According to r2SCAN+rVV10, GeSTe2Y4 (P2/m, No. 10) has a density of states at the Fermi level with spin-orbit coupling of 0.35 per eV per atom.
According to r2SCAN meta-GGA, Hf2AlSn3 (Amm2) has a density of states at the Fermi level with spin-orbit coupling of 0.25 per eV per atom.
According to r2SCAN meta-GGA, Al3Hf3Ir2Ni (P-62m, No. 189) has a density of states at the Fermi level with spin-orbit coupling of 0.24 per eV per atom and a cohesive energy per atom with spin-orbit coupling (SOC) of 6.04 eV/atom.
According to r2SCAN meta-GGA, Ce2IrPdGe4 (Amm2) has a density of states at the Fermi level with spin-orbit coupling of 0.64 per eV per atom.
At the r2SCAN+U+rVV10 level, Cl12CsCu4Pb3 (R32, No. 155) shows a density of states at the Fermi level with spin-orbit coupling of 0.32 per eV per atom.
At the r2SCAN meta-GGA level, Bi2IrSc6 (P-62m, No. 189) shows a density of states at the Fermi level with spin-orbit coupling of 0.65 per eV per atom.
According to r2SCAN meta-GGA, PtRh2Y3 (P4/mmm, No. 123) has a density of states at the Fermi level with spin-orbit coupling of 0.53 per eV per atom and a cohesive energy per atom with spin-orbit coupling (SOC) of 5.64 eV/atom.
At the r2SCAN meta-GGA level, ordered Mg2PtIn0.5Al0.5 (P-6m2, No. 187) shows a density of states at the Fermi level with spin-orbit coupling of 0.29 per eV per atom.
At the r2SCAN meta-GGA level, Sn2Sr3Zn2 (Immm, No. 71) shows a density of states at the Fermi level with spin-orbit coupling of 0.38 per eV per atom.
At the r2SCAN+rVV10 level, ZrTe2 (P63mc) shows a density of states at the Fermi level with spin-orbit coupling of 0.29 per eV per atom.
At the r2SCAN meta-GGA level, ScHf3V8 (Cm) shows a density of states at the Fermi level with spin-orbit coupling of 1.16 per eV per atom and a cohesive energy per atom with spin-orbit coupling (SOC) of 4.87 eV/atom.
According to r2SCAN meta-GGA, MgPd3Sb4Sr2 (P-4m2, No. 115) has a density of states at the Fermi level with spin-orbit coupling of 0.36 per eV per atom.
According to r2SCAN meta-GGA, AgAu2BaSi (P4/mmm, No. 123) has a density of states at the Fermi level with spin-orbit coupling of 0.33 per eV per atom.
According to r2SCAN meta-GGA, As3Hf2Si (P-4m2, No. 115) has a density of states at the Fermi level with spin-orbit coupling of 0.26 per eV per atom.
According to r2SCAN meta-GGA, Ni3Au5 (Cmmm) has a density of states at the Fermi level with spin-orbit coupling of 0.70 per eV per atom.
At the r2SCAN meta-GGA level, CaLaMgSn (F-43m, No. 216) shows a density of states at the Fermi level with spin-orbit coupling of 0.85 per eV per atom.
At the r2SCAN meta-GGA level, AuRh4Sb3Sr2 (P-4m2, No. 115) shows a density of states at the Fermi level with spin-orbit coupling of 0.67 per eV per atom.
At the r2SCAN meta-GGA level, Au3Ba2CuSn4 (P-4m2, No. 115) shows a density of states at the Fermi level with spin-orbit coupling of 0.40 per eV per atom.
According to r2SCAN meta-GGA, Ba2GaPt4Sn3 (P-4m2, No. 115) has a density of states at the Fermi level with spin-orbit coupling of 0.62 per eV per atom.
According to r2SCAN meta-GGA, AuLa2Pt3Zn4 (P-4m2, No. 115) has a density of states at the Fermi level with spin-orbit coupling of 0.52 per eV per atom.
At the r2SCAN meta-GGA level, HfTiN (Cmmm) shows a density of states at the Fermi level with spin-orbit coupling of 0.42 per eV per atom and a cohesive energy per atom with spin-orbit coupling (SOC) of 6.55 eV/atom.
According to r2SCAN meta-GGA, OSb2SrTi2 (P4/mmm, No. 123) has a density of states at the Fermi level with spin-orbit coupling of 0.14 per eV per atom.
At the r2SCAN meta-GGA level, Ga2HfZn2 (Cmcm, No. 63) shows a density of states at the Fermi level with spin-orbit coupling of 0.28 per eV per atom.
At the r2SCAN+rVV10 level, Au2Bi2In (P6_3/mmc, No. 194) shows a density of states at the Fermi level with spin-orbit coupling of 0.44 per eV per atom.
At the r2SCAN meta-GGA level, FeRuPt14 (Amm2) shows a density of states at the Fermi level with spin-orbit coupling of 1.23 per eV per atom and a cohesive energy per atom with spin-orbit coupling (SOC) of 5.20 eV/atom.
At the r2SCAN meta-GGA level, MoNb3Ta2 (Cmmm, No. 65) shows a density of states at the Fermi level with spin-orbit coupling of 1.19 per eV per atom.
At the r2SCAN meta-GGA level, Ca2Au3Zn4In (P-4m2) shows a density of states at the Fermi level with spin-orbit coupling of 0.46 per eV per atom.
At the r2SCAN meta-GGA level, Ir2NbTaY (I-4m2, No. 119) shows a density of states at the Fermi level with spin-orbit coupling of 0.66 per eV per atom and a cohesive energy per atom with spin-orbit coupling (SOC) of 6.83 eV/atom.
According to r2SCAN+rVV10, monoclinic Cr5Te8 (C2/m, No. 12) has a density of states at the Fermi level with spin-orbit coupling of 0.27 per eV per atom.
At the r2SCAN meta-GGA level, Ir2Ti (Cmmm, No. 65) shows a density of states at the Fermi level with spin-orbit coupling of 0.58 per eV per atom and a cohesive energy per atom with spin-orbit coupling (SOC) of 6.66 eV/atom.
At the r2SCAN+rVV10 level, BaBi4In6 (P-6m2, No. 187) shows a density of states at the Fermi level with spin-orbit coupling of 0.32 per eV per atom.
According to r2SCAN meta-GGA, BaPtSn2 (Cmcm, No. 63) has a density of states at the Fermi level with spin-orbit coupling of 0.38 per eV per atom.